Q: What does PET-OMAD-S (machine-learned potential) give for Sn₃GePb₃ [Cm, monoclinic]?
A: The conventional cell volume (Z = 4) is 995.1 Å³.

Task: estimate the r2SCAN result for Ti6Cr6SnGe5 [P21/m].
Answer: unit cell volume (36 atoms) 566.6 Å³

Q: What does PET-OMat-S (machine-learned potential) give for CuPtAgAl [F-43m]?
A: The unit cell volume is 240.0 Å³ and the number of atoms in the cell is 16.

Q: What does r2SCAN give for Au₂InSn₃ [Pn3̄m, cubic]?
A: The unit cell volume (Z = 2) is 298.7 Å³.

Q: What does PET-OMat-S (machine-learned potential) give for SrNdCoO4 [I4mm]?
A: The unit cell volume (Z = 2) is 177.4 Å³.

Task: estimate the MACE-MPA-0 (machine-learned potential) result for Li₂TlPBr₆ [R3̄, rhombohedral].
Answer: cell volume V (hexagonal axes) 944.6 Å³ and number of formula units Z 3

Q: What does PBEsol give for monoclinic Ga₂S₃ [Cc, monoclinic]?
A: The cell volume is 431.3 Å³, the number of formula units Z is 4 and the volume per atom is 21.56 Å³.

Q: What does r2SCAN give for KBaBi₂CrTc₃O₁₂ [R3, rhombohedral]?
A: The cell volume (hexagonal axes) is 760.2 Å³, the number of formula units Z is 3 and the volume per atom is 12.67 Å³.

Task: estimate the r2SCAN+U result for MgNiGe₂O₆ [C2/c, monoclinic].
Answer: conventional cell volume 432.4 Å³, number of formula units Z 4 and volume per atom 10.81 Å³

Q: What does PBE give for DyMg8 [I4/mmm]?
A: The conventional cell volume (18 atoms) is 430.7 Å³.

Q: What does vdW-DF-cx give for NiIr₅ [P6̄m2, hexagonal]?
A: The conventional cell volume is 82.46 Å³ and the number of formula units Z is 1.

Q: What does LDA give for Co₂IrSi₃ [P4/mmm, tetragonal]?
A: The volume of the conventional unit cell is 66.98 Å³, the number of atoms in the cell is 6 and the volume per atom is 11.16 Å³.